Simulation summary

| Formula | Symmetry | Method | Magnetic moment per atom [μ_B/atom] |
|---|---|---|---|
| ZrAl26B54 | P6/mmm | r2SCAN meta-GGA | 0.00 |
| Fe13Ti7O30 | P1, triclinic | r²SCAN+U | 0.08 |
| Zr6FeAg2 | P-62m | r2SCAN meta-GGA | 0.00 |
| SrNiZn2Ga | P4/mmm, tetragonal | r2SCAN meta-GGA | 0.04 |
| TlAg17In9Al9O36 | P3m1, trigonal | r²SCANh | 0.00 |
| BaNb8O14 | Pbam, orthorhombic | r2SCAN meta-GGA | 0.00 |
| WSb2F | P-1, triclinic | r²SCAN+rVV10 | 0.00 |
| K3In4Bi4 | I4/mmm, tetragonal | r²SCAN+rVV10 | 0.00 |
| ThRh3C | Pm-3m, cubic | r²SCAN+rVV10 | 0.00 |
| La2SiO5 | P21/c | HSE06 hybrid DFT | 0.00 |
| CaMgAlPN4 | Pc | r2SCAN meta-GGA | 0.00 |
| MgTcRuB2 | Pmc21, orthorhombic | DFT (PBEsol) | 0.00 |
| ordered W0.5Mo1.5N3 | P-31m, trigonal | r2SCAN meta-GGA | 0.00 |
| V3Si2 | P4/mbm, tetragonal | DFT (PBEsol) | 0.00 |
| SrY8 | Fmmm, orthorhombic | r2SCAN meta-GGA | 0.10 |
| AgCuZnF6 | P-31c, trigonal | r2SCAN meta-GGA | 0.00 |